NaV2O4 (C2/c) was studied in PBEsol, where its energy of formation equals -2.32 eV per atom.
C$_{32}$H$_{32}$N$_2$O$_4$Zn (C2, monoclinic) was studied in r2SCAN+rVV10, where its energy of formation equals -0.13 eV per atom.
Within LDA, AgBiCaSr (F$\bar{4}$3m, cubic) is found to have an energy of formation of -0.65 eV per atom.
Within r2SCAN, CoLa$_2$Si$_2$ (C2/m, monoclinic) is found to have an energy of formation of -0.62 eV per atom.
Au$_4$CuGa$_2$La (R$\bar{3}$m, rhombohedral) was studied in r2SCAN, where its energy of formation equals -0.44 eV per atom.
Within r2SCAN, Mo$_2$NbV (Fm$\bar{3}$m, cubic) is found to have an energy of formation of -0.10 eV per atom.
Within r2SCAN, Pd$_2$Y$_3$Zn$_9$ (Immm, orthorhombic) is found to have an energy of formation of -0.51 eV per atom.
PtSSe (P2$_1$/m, monoclinic) was studied in r2SCAN+rVV10, where its energy of formation equals -0.43 eV per atom.
C$_{18}$H$_{20}$CuN$_2$O$_{10}$S$_2$ (P$\bar{1}$, triclinic) was studied in r2SCAN+rVV10, where its energy of formation equals -0.41 eV per atom.
Within r2SCAN, Au$_2$GaSr$_2$ (C2/m, monoclinic) is found to have an energy of formation of -0.72 eV per atom.
Within PBEsol, Ba$_2$ORbSb (P4/mmm, tetragonal) is found to have an energy of formation of -1.49 eV per atom.
BiCl$_6$HgRb (P$\bar{3}$1c, trigonal) was studied in r2SCAN+rVV10, where its energy of formation equals -1.34 eV per atom.
Within r2SCAN, InZnZr$_2$ (P4/mmm, tetragonal) is found to have an energy of formation of -0.35 eV per atom.
Within r2SCAN, AlS$_8$V$_4$ (F$\bar{4}$3m, cubic) is found to have an energy of formation of -1.21 eV per atom.
Within SOGGA, Sn3Si (Imm2) is found to have an energy of formation of 0.11 eV per atom.
CaSi$_4$Sr (I$\bar{4}$m2, tetragonal) was studied in r2SCAN, where its energy of formation equals -0.40 eV per atom.